First-principles data

* trigonal Ba3Sr2Nb4O15 (P3m1): DFT (r2SCAN) V/N 14.0 Å³ per atom
* Ru3Ge7 (Im-3m): DFT (r2SCAN) shear modulus G 31 GPa, Young's modulus 86 GPa
* hexagonal CaAuSi (P6_3/mmc): DFT (r2SCAN) nearest-neighbour Au–Si distance 2.45 Å, nearest-neighbour Ca–Au distance 3.23 Å
* PuHfF7 (P21): r2SCAN+U mean Bader atomic volume of plutonium 17.8 Å3, mean Bader atomic volume of hafnium 9.8 Å3, mean Bader atomic volume of fluorine 16.2 Å3